r²SCAN predicts that NaYbCO<sub>3</sub>F<sub>2</sub> in #62 has an electron DOS mass m<sub>de</sub> of 21 m_0, an electron effective density of states (Nc) at 300 K of 2.5e+21 cm⁻³, an energy of the next same-spin conduction band above the lowest conduction band of 0.00 eV, a hole effective mass of 14 m_0, a m<sub>h</sub>* (DOS) of 14 m_0 and a valence band effective density of states N<sub>v</sub> at 300 K of 1.3e+21 cm⁻³.
r2SCAN+rVV10 gives MgInAlTe<sub>4</sub> (magnesium indium aluminum telluride) in #82 a splitting of the top two valence bands of 0.00 eV.
MACE-MPA-0 (machine-learned potential) gives AgIn<sub>6</sub>Bi intermetallic in #123 (remark: doubtful: it relaxed to a cell whose proportions differ from the given one's by over 8%) a polycrystalline shear modulus in the Voigt-Reuss-Hill approximation of 3.86 GPa, a Young's modulus (Voigt–Reuss–Hill average) of 11.19 GPa, an elastic stiffness c11 of 36.99 GPa, an elastic stiffness c12 of 34.46 GPa, an elastic stiffness c13 of 34.24 GPa and an elastic stiffness c33 of 42.88 GPa.
r2SCAN+rVV10 predicts that K<sub>4</sub>RuO<sub>4</sub> (potassium ruthenium oxide) in #87 has a D<sub>calc</sub> of 3.37 g/cm^3, an energy above the lowest-energy combination of other phases of -31 meV/atom and a cohesive energy (E<sub>coh</sub>) of 3.87 eV/atom.
r2SCAN+U gives NiPtF<sub>6</sub> (nickel platinum fluoride) in #163 (calculated at 300 K) a lattice heat conductivity of 8.2 W/mK, a κ<sub>L</sub> (isotopically pure) of 8.2 W/mK, a κ<sub>lat</sub> (grain size 100 nm) of 5.6 W/mK, a thermal diffusivity α (lattice only) of 2.9 mm²/s, a C<sub>V</sub>/V of 2.85 MJ/(m³ K) and an anharmonic phonon linewidth as a percentage of phonon frequency (weighted by heat capacity) of 1.9.
HSE predicts that AgNiAuF<sub>6</sub> (silver nickel gold fluoride) in #163 has a computed direct band gap of 1.60 eV and a computed band-gap energy (incl. SOC) of 1.54 eV.
r2SCAN with HSE06 band edges predicts that the point defect Vac<sub>O</sub> in V<sub>2</sub>BaTeO<sub>8</sub> in #14 (4e site (0.37, 0.54, 0.95)) (remark: further charges may be stable) has a zero-phonon line (ZPL) for hole capture at q = +1 of 2.38 eV, a relaxation energy E<sub>rel</sub> (hole capture, initial charge +1) of 0.77 eV, a mean phonon energy ħω for hole capture at q = +1 of 72 meV, a lower-bound estimate of the Huang–Rhys parameter S for hole trapping in charge state +1 of 10.7, a crossing-point barrier for nonradiative multiphonon hole capture by the center in charge state +1 of 0.83 eV and an emission maximum assuming radiative hole capture by a center of charge +1 of 1.60 eV.
r²SCAN predicts that MgHfAl intermetallic in #174 has a D<sub>calc</sub> of 6.40 g/cm^3, an energy above the lowest-energy combination of other phases of 45 meV/atom, a cohesive energy (E<sub>coh</sub>) of 4.16 eV/atom and a D(E<sub>F</sub>) of 0.42 per eV per atom.
r²SCAN gives V<sub>3</sub>GaN (vanadium gallium nitride) in #221 a 2p orbital population per N atom (occupied states) of 4.2 and an occupied N 2p band centre relative to E<sub>F</sub> of -6.02 eV.
r²SCAN gives the filled beta-Mn-type Pd<sub>2</sub>Mo<sub>3</sub>N(100) surface (terminated by a half-occupied layer of MoN over Pd) a half the trace of the surface stress tensor (tensile positive) of 2.2 N/m.
r²SCAN predicts that In<sub>3</sub>CuO (indium copper oxide) in #127 has a D<sub>calc</sub> of 7.256 g/cm^3, a mean nearest-neighbor separation of 2.476 Å, an a-axis lattice constant of 6.283 Å, a c lattice constant of 4.915 Å and an average distance from the In site to its 2 nearest neighbors of 2.392 Å.
HSE gives the (110) facet of YCu<sub>7</sub>O<sub>12</sub> (yttrium copper oxide) in #204 (terminated by 2 O over O, from the bulk band edges) a valence band maximum below the vacuum level of 7.95 eV.